Computed values

## trigonal OsV$_2$ in P-3m1, No. 164
DFT-LDA results
cell volume V (Z = 2): 77.56 Å³

## monoclinic Sb$_7$PS$_{12}$ in Pm, No. 6
r2SCAN+D3(BJ) results
unit cell volume: 480.1 Å³
number of formula units Z: 1

## tetragonal CoIr$_4$ in I4/m, No. 87
r2SCAN meta-GGA results
cell volume V (10 atoms): 137.2 Å³
volume per atom: 13.72 Å³

## rhombohedral In$_2$MgSiO$_6$ in R-3, No. 148
SCAN+rVV10 results
cell volume (hexagonal axes, Z = 3): 302.8 Å³